Computed values

## CoAl (P2₁3)
MS2 results
remark: doubtful: the gap is so narrow that the bands may be crossed or inverted
theoretical lowest direct bandgap: 0.165 eV

## orthorhombic ZnGeN2 (Pna21), +2.25% uniaxial strain along [100]
M06-2X results
theoretical lowest direct bandgap: 6.633 eV
measured: unstrained ZnGeN2 (Pna21): band gap 3.3 eV (approximate value)